| Compound | Symmetry | Functional | Result |
|---|---|---|---|
| Sc5Al3 | P4/mmm | DFT (r2SCAN) | cell volume V 165.9 Å³; number of atoms in the cell 8; volume per atom 20.74 Å³ |
| Ga3P2As | P3m1 | DFT (r2SCAN) | cell volume V (6 atoms) 127.8 Å³ |
| bcc W | - | DFT (PBEsol) | cell volume V 31.45 Å³; number of atoms in the cell 2 |
| Zn4K2Cs2SbP3 | Cm | DFT (PBEsol) | cell volume V 658.2 Å³; number of atoms in the cell 24; volume per atom 27.42 Å³ |
| NiPd3Fe4 | I4/mmm | SevenNet-0 (machine-learned potential) | cell volume V (16 atoms) 213.0 Å³ |
| KNaPrTaO5 | P4/nmm | DFT (r2SCAN) | cell volume V 275.2 Å³; number of formula units Z 2 |
| In2BN2As | P3m1 | DFT (r2SCAN) | cell volume V (12 atoms) 189.4 Å³ |
| beta-GaAlO3 | - | MACE-MPA-0+D3(BJ) (machine-learned potential) | cell volume V (Z = 4) 199.3 Å³; volume per atom 9.964 Å³ |
| UHgO4 | Cmmm | r²SCAN+rVV10 | cell volume V (Z = 2) 181.3 Å³ |
| AlNdO3 | R-3c | r²SCAN+D3 | cell volume V (hexagonal axes, Z = 6) 315.3 Å³ |
| MoW2Ta3 | P3m1 | PET-MAD-S 1.6 (machine-learned potential) | cell volume V 100.9 Å³; number of atoms in the cell 6 |
| Al2SrC2 | I4/mmm | DFT (r2SCAN) | cell volume V 145.1 Å³; number of formula units Z 2 |